Computed values

Formula; Functional; Remark; Relative energy E_rel (reference: Pm-3m structure) [meV/atom]
hexagonal close-packed tin; LDA; doubtful: it includes the strain energy of another functional's geometry; 15.75